{"compound": "TiVGa2", "space_group": "No. 123", "method": "r2SCAN meta-GGA", "field gradient Vzz (Ti) [×10²¹ V/m²]": 3.02, "field gradient's asymmetry (Ti)": 0.00, "quadrupole coupling size (Ti) [MHz]": 18.0, "highest NQR line (Ti) [MHz]": 3.86, "field gradient Vzz (V) [×10²¹ V/m²]": 0.48, "field gradient's asymmetry (V)": 0.00}
{"compound": "RhIr", "space_group": "No. 12", "method": "r2SCAN meta-GGA", "field gradient Vzz (Rh) [×10²¹ V/m²]": -0.90}
{"compound": "Ba6AuAs2", "space_group": "No. 12", "method": "r²SCAN+rVV10", "field gradient Vzz (As) [×10²¹ V/m²]": 2.52, "quadrupole coupling size (As) [MHz]": 19.0, "highest NQR line (As) [MHz]": 9.48}
{"compound": "elpasolite Cs2KFeF6", "method": "r²SCAN+U", "field gradient Vzz (Cs) [×10²¹ V/m²]": 0.00, "field gradient Vzz (K) [×10²¹ V/m²]": 0.00, "field gradient Vzz (Fe) [×10²¹ V/m²]": 0.00, "field gradient Vzz (F) [×10²¹ V/m²]": 5.77, "field gradient's asymmetry (F)": 0.00}
{"compound": "RbNaAg2Br4", "space_group": "I222", "method": "r²SCAN+rVV10", "field gradient Vzz (Rb) [×10²¹ V/m²]": -0.43, "field gradient's asymmetry (Rb)": 0.01, "quadrupole coupling size (Rb) [MHz]": 1.38, "highest NQR line (Rb) [MHz]": 0.692, "field gradient Vzz (Na) [×10²¹ V/m²]": 0.25, "field gradient's asymmetry (Na)": 0.88}
{"compound": "TlAgMnBr6", "space_group": "P312", "method": "r²SCAN+U+rVV10", "field gradient Vzz (Tl) [×10²¹ V/m²]": 0.37, "field gradient's asymmetry (Tl)": 0.06, "field gradient Vzz (Ag) [×10²¹ V/m²]": -0.77, "field gradient's asymmetry (Ag)": 0.02, "field gradient Vzz (Mn) [×10²¹ V/m²]": -0.47, "field gradient's asymmetry (Mn)": 0.04}
{"compound": "Y2NiPt", "space_group": "No. 26", "method": "r2SCAN meta-GGA", "field gradient Vzz (Ni) [×10²¹ V/m²]": -2.83, "field gradient's asymmetry (Ni)": 0.94, "quadrupole coupling size (Ni) [MHz]": 11.1, "highest NQR line (Ni) [MHz]": 6.30}
{"compound": "FeNi14Ru", "space_group": "Amm2", "method": "r2SCAN meta-GGA", "field gradient Vzz (Fe) [×10²¹ V/m²]": -3.24, "field gradient's asymmetry (Fe)": 0.01, "field gradient Vzz (Ru) [×10²¹ V/m²]": -2.45, "field gradient's asymmetry (Ru)": 0.12, "quadrupole coupling size (Ru) [MHz]": 27.2, "highest NQR line (Ru) [MHz]": 8.14}
{"compound": "K4CeAc3S8", "space_group": "No. 166", "method": "r²SCAN+rVV10", "field gradient Vzz (Ac) [×10²¹ V/m²]": 14.8, "field gradient's asymmetry (Ac)": 0.26}
{"compound": "TlBa2Cu2CmO7", "space_group": "Pmm2", "method": "r²SCAN+U", "field gradient Vzz (Tl) [×10²¹ V/m²]": -40.8, "field gradient's asymmetry (Tl)": 0.77, "field gradient Vzz (Ba) [×10²¹ V/m²]": -5.68, "field gradient's asymmetry (Ba)": 0.17, "quadrupole coupling size (Ba) [MHz]": 32.4, "highest NQR line (Ba) [MHz]": 16.3}
{"compound": "Pd3Ag", "space_group": "No. 139", "method": "r2SCAN meta-GGA", "field gradient Vzz (Ag) [×10²¹ V/m²]": 0.75, "field gradient's asymmetry (Ag)": 0.00}
{"compound": "SrPdPtAl2", "space_group": "No. 129", "method": "r2SCAN meta-GGA", "field gradient Vzz (Sr) [×10²¹ V/m²]": 1.88, "field gradient's asymmetry (Sr)": 0.00, "quadrupole coupling size (Sr) [MHz]": 13.9, "highest NQR line (Sr) [MHz]": 2.31, "field gradient Vzz (Pd) [×10²¹ V/m²]": 9.90, "field gradient's asymmetry (Pd)": 0.00}
{"compound": "Y3BiO7", "space_group": "Cmcm", "method": "r2SCAN meta-GGA", "field gradient Vzz (Bi) [×10²¹ V/m²]": 33.0, "field gradient's asymmetry (Bi)": 0.33, "quadrupole coupling size (Bi) [MHz]": 337, "highest NQR line (Bi) [MHz]": 55.6}
{"compound": "calcium magnesium nitride", "space_group": "No. 164", "method": "r2SCAN meta-GGA", "field gradient Vzz (Ca) [×10²¹ V/m²]": -1.14, "field gradient's asymmetry (Ca)": 0.00, "quadrupole coupling size (Ca) [MHz]": 1.13, "highest NQR line (Ca) [MHz]": 0.241, "field gradient Vzz (Mg) [×10²¹ V/m²]": 1.55, "field gradient's asymmetry (Mg)": 0.00}
{"compound": "Mg9InSn2", "space_group": "No. 123", "method": "r2SCAN meta-GGA", "field gradient Vzz (In) [×10²¹ V/m²]": -2.04, "field gradient's asymmetry (In)": 0.00, "quadrupole coupling size (In) [MHz]": 38.1, "highest NQR line (In) [MHz]": 6.35, "field gradient Vzz (Sn) [×10²¹ V/m²]": 0.89, "field gradient's asymmetry (Sn)": 0.00}
{"compound": "C3H6ClN3", "space_group": "No. 14", "method": "r²SCAN+rVV10", "field gradient Vzz (Cl) [×10²¹ V/m²]": 2.86, "field gradient's asymmetry (Cl)": 0.58, "quadrupole coupling size (Cl) [MHz]": 5.65, "highest NQR line (Cl) [MHz]": 2.98}